Calculated properties

With r2SCAN, we obtain for Li2TaO3 (Fddd) a mean phonon frequency (Li) of 327 cm-1, a mean phonon frequency (Ta) of 183 cm-1 and a mean phonon frequency (O) of 439 cm-1.
Calculations on B2F8NaRb (R-3m) with r2SCAN shifted to the HSE06 gap yield a refractive index at long wavelengths of 1.36, an electronic permittivity of 1.84, a refractive index at 589 nm of 1.36, a birefringence at long wavelengths of 0.001, a birefringence at 589 nm of 0.001 and a Abbe number of 150.
With HSE06, we obtain for Ca2Pd2Sn (Immm) a lowest optical phonon at the zone centre (negative if imaginary) of 77.71 cm⁻¹.
Calculations on AlTa2V3 (P6_3/mmc) with PBEsol yield a computed band gap of 0.00 eV.
With HSE06, with r2SCAN's spin-orbit correction, we obtain for N3Sc2Y (P-3m1) a computed band gap in the photodiode of 0.89 eV.
With HSE06, we obtain for Cl4Cs2Pb (I4/mmm) a computed least direct gap of 3.29 eV, a computed band gap with spin-orbit coupling of 2.36 eV and a computed least direct gap with spin-orbit coupling of 2.36 eV.
With r2SCAN+rVV10, we obtain for CaLaRh (P3m1) a states at the Fermi level of 0.31 per eV per atom.
Calculations on GaHgIn2P5Sn (C2) with DD-r2SCANH with spin-orbit coupling yield an excess of the least direct gap over the band gap by DD-r2SCANH of 0.00 eV.
Calculations on Cs2Li2PaS4 (C2/m) with r2SCAN+rVV10 yield a quadrupole coupling size (Li) of 0.057 MHz and a highest NQR line (Li) of 0.033 MHz.
With HSE06, we obtain for IO6ScSn (P312) a computed band gap of 2.66 eV.
Calculations on the (010) La4N2O3 surface (C2/m) (thickness t = 5.5 Å) with r2SCAN yield a computed band gap of 1.19 eV.
Calculations on the (001) La4LiO10ScTi surface (P2_1) with r2SCAN yield a surface ionization energy of 4.62 eV.
With r2SCAN, we obtain for CoGeRh (Cmcm) a largest atomic moment of 1.68 μB, a magnetisation of 0.00 T, a size of the spin polarisation at Fermi level of 0.00 % and a lead of parallel spins over the best other order of -54 meV per magnetic atom.
With r2SCAN with HSE06 band edges, we obtain for a vacancy on the Al sublattice in AlO6SbSn (P-31c) (remark: further charges may be stable) a zero phonon line (electron capture at charge 0) of 1.92 eV, a relaxation energy (electron capture at charge 0) of 0.60 eV, a mean phonon energy (electron capture at charge 0) of 62 meV, a lower bound on the Huang Rhys factor (electron capture at charge 0) of 9.7, a classical barrier to nonradiative capture (electron capture at charge 0) of 0.72 eV and an emission peak if radiative (electron capture at charge 0) of 1.32 eV.
Calculations on O12P2SZr2 (Pc) with r2SCAN yield a distance to the next valence band of 0.00 eV.
With r2SCAN, we obtain for Ni6Sn2P (P-62m) an absorption of a small sphere in water (400 to 700 nm) of 18 μm²/μm³ and an absorption of a small sphere in water (700 to 1350 nm) of 3.4 μm²/μm³.
With PET-OMat-S (machine-learned potential), we obtain for Ba2O9V3 (P2_1) (uniaxial [001] strain of +2.25%, laterally clamped) a lowest optical phonon at the zone centre (negative if imaginary) of 53.70 cm⁻¹.
With r2SCAN, we obtain for AlCrRh2 (Fm-3m) an electrons per atom (filled shells, Rh 4d) of 8.4, a band centre from the Fermi level (filled shells, Rh 4d) of -3.15 eV, an electrons per atom (filled shells, Cr 3d) of 4.8, a band centre from the Fermi level (filled shells, Cr 3d) of -2.19 eV, an electrons per atom (filled shells, Al 3p) of 2.2 and a band centre from the Fermi level (filled shells, Al 3p) of -3.94 eV.
Calculations on C2Ca-III (C2/m) with r2SCAN yield a nearest neighbours (C–C) of 1.25 Å and a nearest neighbours (Ca–C) of 2.56 Å.
Calculations on YZr2Rh2 (I4/mmm) with r2SCAN yield a states at the Fermi level per eV per atom of its element (Y 4d) of 0.86, a states at the Fermi level per eV per atom of its element (Zr 4d) of 0.83 and a states at the Fermi level per eV per atom of its element (Rh 4d) of 0.20.
With r2SCAN+rVV10 with independent particles and HSE06's gap, at 589 nm, we obtain for CClN3Nd2 (Cmmm) (gap: HSE06, wavelength: 589, thickness: 500) (remark: 4f levels left out) a refractive index at 589 nm, if that lies below the direct gap of 2.28 and a birefringence at 589 nm, if that lies below the direct gap of 0.109.
Calculations on FMn2O3 (Cmcm) with r2SCAN+U yield an electron mass (along a) of 0.37 m_e, an electron mass (along b) of 0.44 m_e and an electron mass (along c) of 0.84 m_e.
With rev-vdW-DF2, we obtain for Ga2Ge2Se5 (P-3m1) a formation energy of -0.34 eV/atom.
Calculations on n-type conduction in B2GeMg2Rh5 (P4/mbm) with r2SCAN + SOC (remark: The undoped crystal's own electrons and holes change the coefficient by 10 μV/K or more up to 10²¹ per cm³ at 300 K, up to 10²¹ at 600 K and up to 10²¹ at 900 K, and the second set's often at heavier doping and lower temperature too. Those values, of which some even have their sign reversed, hang on the overlap, and on giving electrons and holes the same relaxation time. r2SCAN can close a real gap) yield a Seebeck coefficient at 600 K (doping 1e+18 per cm³) of 26 μV/K, a Seebeck coefficient at 600 K (doping 1e+19 per cm³) of 26 μV/K, a Seebeck coefficient at 600 K (doping 1e+20 per cm³) of 25 μV/K and a Seebeck coefficient at 600 K (doping 1e+21 per cm³) of 13 μV/K.